Calculated properties

* scandium hafnium phosphide (ScHfP2) (space group R-3m): DFT (PBEsol) product of resistivity and electron mean free path, averaged over directions 12.50 10⁻¹⁶ Ω m², ρλ figure of merit for basal-plane transport 12.08 10⁻¹⁶ Ω m², ρλ along the c-axis 13.44 10⁻¹⁶ Ω m², Hill-averaged Poisson ratio 0.239, polycrystalline longitudinal sound velocity 5.904 km/s, transverse elastic wave velocity in the polycrystal 3.458 km/s
* barium europium aluminum oxide (BaEuAl4O8) (space group P-31m): DFT (r2SCAN) shortest Al–O distance 1.75 Å, shortest Eu–O distance 2.54 Å, shortest Ba–O distance 2.97 Å
* CoPd4Pt5 (space group P4/mmm): DFT (r2SCAN) unscreened plasma frequency 6.17 eV, square root of the mean-square Fermi velocity 3.93 ×10⁵ m/s, ρ_0 × λ 6.47 ×10⁻¹⁶ Ω m², minimum plasma energy ħω_p 4.81 eV, plasma frequency along the direction where it is highest 6.76 eV, resistivity–mean free path product along the best axis 5.36 ×10⁻¹⁶ Ω m²
* Cr3Se2S2 (space group C2/m): DFT (r2SCAN) elastic shear modulus 39.4 GPa, E 101 GPa, Poisson's coefficient ν 0.29, D_calc 4.86 g/cm3, hydrostatic bulk modulus 78.8 GPa, universal anisotropy factor A_U 0.50
* intermetallic Co2Ni2Ir5 (space group C2/m): DFT (r2SCAN) V_zz(Co) -2.27 ×10²¹ V/m², η_Q(Co) 0.69, Co quadrupolar coupling magnitude 23.1 MHz, highest-frequency Co NQR line 4.69 MHz, V_zz(Ni) -0.94 ×10²¹ V/m², η_Q(Ni) 0.65
* L12 NbRh3, ε_biax = -3% in the (111) plane, all other strains zero: DFT-LDA density of electronic states g(E) within roughly 0.2 eV on either side of the Fermi level 0.520 states/eV per atom, mean carrier speed at the Fermi energy 5.609 10⁵ m/s
* cesium sodium scandium fluoride (Cs2NaSc3F12) (space group R-3m): DFT (r2SCAN) V_zz(Cs) 1.46 ×10²¹ V/m², η_Q(Cs) 0.00, Cs quadrupolar coupling magnitude 0.121 MHz, highest-frequency Cs NQR line 0.026 MHz, V_zz(Na) 0.80 ×10²¹ V/m², η_Q(Na) 0.00
* intermetallic Ga4Sn (space group C2/m): DFT (r2SCAN) density of states at the Fermi level 0.31 per eV per atom
* SrCo2(PO4)2 (space group P-1), T = 300 K: r2SCAN+U cubic anharmonic force as a percentage of the harmonic force at classical thermal displacements 14, percentage share of four-phonon interactions in the scattering of heat-conducting phonons 19, percentage of lattice thermal conductivity from wave-like tunnelling 15
* intermetallic TiWMn2 (space group Fm-3m): DFT (r2SCAN) average Ti Bader charge 1.34 e, average W Bader charge -0.30 e, average Mn Bader charge -0.52 e
* gallium aluminum oxide (GaAlO3) (space group Pna2_1), hole-type charge carriers: HSE06 + SOC (remark: The holes are so heavy that they may hop rather than move in bands, which the calculation assumes) maximum power factor per unit relaxation time (PF/τ) at room temperature 11 ×10¹⁰ W/(m K² s), maximum power factor per unit relaxation time (PF/τ) at 600 K 11 ×10¹⁰ W/(m K² s), maximum power factor per unit relaxation time (PF/τ) at 900 K 11 ×10¹⁰ W/(m K² s)
* gamma-GaSe (space group R3m): r2SCAN+rVV10 calculated band gap of the nonpolar reference structure 1.28 eV
* Cs2NaLaBr4Cl2 (space group I4/mmm): DFT (r2SCAN) (remark: doubtful) reciprocal of the direction-averaged inverse hole effective mass 1.546 m_e
* ordered scheelite-type Bi3FeMo2O12: PBE0 lattice parameter a 16.941 Å, cell length b 11.747 Å, length of lattice vector c 5.283 Å, angle β between lattice vectors a and c 107.36 degrees
* intermetallic Ni3Pd (space group I4/mmm): DFT (r2SCAN) elastic shear modulus 80 GPa
* Ba10As2Se7 (space group P2_1/c), (10-1) surface plane: DFT (r2SCAN) specific surface energy 0.4 J/m²
* cesium barium gold hydride (CsBaAu3H6) (space group R3): DFT (r2SCAN) ab-plane effective electron mass 0.42 m_e, m_e*[001] 1.2 m_e
* vanadium tungsten bromide (V2WBr12) (space group C2/m): r2SCAN+U+rVV10 energy above the convex hull 1 meV atom⁻¹, D_calc 4.84 g/cm3
* Ag2BeSiTe4 (space group I-4): HSEsol formation enthalpy -0.2 eV per atom
* α-B2O3: the RPA on formation and cohesion (on r2SCAN's orbitals) E_coh (RPA) 6.29 eV per atom, formation energy E_f at the RPA level -2.58 eV per atom [experiment: cohesive energy = 6.4718 eV per atom (hexagonal, 0 K), formation enthalpy = -1272.8 kJ/mol, or -2.6383 eV/atom (hexagonal, 298 K)]
* CuSeO4·5H2O (space group P-1): r2SCAN+rVV10 VB1–VB2 splitting in the spin channel of the VBM 0.24 eV, absolute energy difference between the majority- and minority-spin VBMs 0.62 eV
* CdAlSbSe (space group R3m): r2SCAN+rVV10 net magnetization 0.0 μB/atom
* Y2CN2O2 (space group P-3m1): DFT (PBEsol) volume per atom 14 Å^3/atom
* gold niobium sulfide (AuNbS3) (space group P2_1/m): r2SCAN+rVV10 elastic stiffness constant C44 18.3 GPa, elastic stiffness constant C55 4.1 GPa, elastic stiffness constant C66 7.8 GPa, elastic stiffness constant C15 4.3 GPa, elastic stiffness constant C25 -1.7 GPa, elastic stiffness constant C35 -5.3 GPa